DFT results

Within Boltzmann equation in r2SCAN+rVV10, InSe2 [#14] is found to have a share of the lattice thermal conductivity that is tunnelling between modes at 300 K by the Boltzmann equation in r2SCAN of 8.02 %, a ratio of the best direction's lattice thermal conductivity to the worst's at 300 K by the Boltzmann equation in r2SCAN of 4.84, a lattice thermal conductivity in its worst direction at 300 K by the Boltzmann equation in r2SCAN of 0.63 W/(m K), a mean width of the phonons, as a share of their frequency, at 300 K by the Boltzmann equation in r2SCAN of 3.64 % and a mean lattice thermal conductivity at 300 K by the Boltzmann equation in r2SCAN of 1.74 W/(m K).
As2FeSc6 [#189] was studied in DFT-r2SCAN, where its states at the Fermi level per eV per atom of its element (Sc 3d) equals 0.93, its states at the Fermi level per eV per atom of its element (Fe 3d) equals 0.33, its states at the Fermi level per eV per atom of its element (As 4s) equals 0.009 and its states at the Fermi level per eV per atom of its element (As 4p) equals 0.10.
Within r2SCAN+U, CrF5Fr2 [#123] is found to have a largest spin moment within a sphere of 2.39 μB.
Within r2SCAN+U+rVV10, Cl6MnV [#1] is found to have a nearest neighbours (V–Cl) of 2.29 Å and a nearest neighbours (Mn–Cl) of 2.33 Å.
Na2Fe(SO4)F3 [P21/m] was studied in DFT-HSE06, where its sizes of the largest moments within atomic spheres (Fe) equals 4.07 μB and its sizes of the largest moments within atomic spheres (F) equals 0.10 μB.
The (11-20) surface of PdWP2 [P63/mmc] (8.5 Å film) was studied in DFT-r2SCAN, where its density of states within about 0.2 eV of the Fermi level equals 0.444 states/eV per atom.
Within DFT-r2SCAN, BNb [#62] is found to have a unscreened plasma energy of free electrons of 4.19 eV, a least unscreened plasma energy over polarisations of 3.77 eV, a lowest plasmon of 22.93 eV, a sunlight absorbed by an opaque piece of 44 %, a daylight through a 10 nm film of 22 % and a width of hyperbolic range of 0.00 eV.
Ba2AuGa [R3m] was studied in r2SCAN+rVV10, where its colour CIELAB (L*) equals 80, its colour CIELAB (a*) equals -3, its colour CIELAB (b*) equals 10 and its colour CIELAB (C*) equals 10.
Within r2SCAN+rVV10, C22H40N4 [P-1] is found to have an electrons per atom (filled shells, C 2p) of 2.9, a band centre from the valence band top (filled shells, C 2p) of -5.26 eV, an electrons per atom (filled shells, H 1s) of 0.7, a band centre from the valence band top (filled shells, H 1s) of -5.50 eV, an electrons per atom (filled shells, N 2p) of 3.6 and a band centre from the valence band top (filled shells, N 2p) of -4.48 eV.
CoFe7 [#166] was studied in SevenNet-0 (machine-learned potential), where its shear modulus (Hill average) equals 43.27 GPa, its Young's modulus (Hill average) equals 112.3 GPa, its elastic constant C11 equals 205.7 GPa, its elastic constant C12 equals 62.05 GPa, its elastic constant C13 equals 25.77 GPa and its elastic constant C33 equals 198.4 GPa.
Within DFT-HSE06, Cs2Mo3O12Th [#58] is found to have a theoretical least direct gap of 5.08 eV, a theoretical band gap with spin-orbit coupling of 5.03 eV and a theoretical least direct gap with spin-orbit coupling of 5.05 eV.
Within OFR2, trigonal Mg3Sb2 is found to have a formation energy of -0.4 eV/atom. Experiment gives it a formation enthalpy of -313 kJ/mol (trigonal, 298 K).
Within DFT-r2SCAN, MnTi3 [#71] is found to have a bulk modulus of 144 GPa.
Within vdW-DF2, the (11-20) surface of LaPtSbO6 [P312] (7.9 Å film) is found to have a theoretical band gap of 0.8 eV.
Within r2SCAN+SOC, Lu3O24Y13 [#1] is found to have a valence spin splitting of 17 meV and a conduction spin splitting of 0.00 meV.
Within r2SCAN+U, Sr6Mn3FeO14 [Amm2] is found to have a mean Bader basin volume (Sr) of 15.5 Å³, a mean Bader basin volume (Mn) of 6.6 Å³, a mean Bader basin volume (Fe) of 6.6 Å³ and a mean Bader basin volume (O) of 12.4 Å³.